Q: What does DFT (PBE) give for HfZr<sub>2</sub>SnO<sub>8</sub> in No. 21?
A: The volume of the unit cell is 349.3 Å³, the number of atoms in the cell is 24 and the volume per atom is 14.55 Å³.

Q: What does PET-MAD-S 1.6 (machine-learned potential) give for LaTaN2O in Fmmm?
A: The unit cell volume (Z = 8) is 523.8 Å³.

Q: What does MACE-MPA-0 (machine-learned potential) give for Mo2Ti2CN in Pm?
A: The unit cell volume (Z = 1) is 73.67 Å³.

Q: What does DFT (PBE) give for CaCdF<sub>4</sub> in No. 59?
A: The cell volume V (Z = 2) is 165.7 Å³.

Q: What does MACE-MPA-0+D3(BJ) (machine-learned potential) give for AlBr<sub>2</sub>I in No. 12?
A: The conventional cell volume is 475.8 Å³ and the number of atoms in the cell is 16.

Task: estimate the DFT-LDA result for BiSbSTe<sub>2</sub> in No. 160.
Answer: unit cell volume (hexagonal axes, Z = 3) 429.4 Å³ and volume per atom 28.63 Å³

Task: estimate the WC result for HfO<sub>2</sub> in No. 29.
Answer: cell volume V 131.7 Å³ and number of atoms in the cell 12

Task: estimate the r2SCAN+U result for MnMo2O7 in Pnnm.
Answer: cell volume (20 atoms) 408.0 Å³

Q: What does DFT (PBEsol) give for pyrite-type GeO<sub>2</sub>?
A: The conventional cell volume (Z = 4) is 104.6 Å³.

Q: What does r2SCAN meta-GGA give for Sr2Lu2O5 in Pbam?
A: The cell volume is 535.3 Å³ and the number of formula units Z is 4.

Q: What does MACE-MPA-0 (machine-learned potential) give for RuNi<sub>3</sub>Si<sub>8</sub> in No. 166?
A: The conventional cell volume (hexagonal axes) is 499.6 Å³ and the number of atoms in the cell is 36.

Task: estimate the r2SCAN+rVV10 result for Ni<sub>3</sub>S<sub>2</sub>Br<sub>2</sub> in No. 186.
Answer: conventional cell volume (14 atoms) 247.1 Å³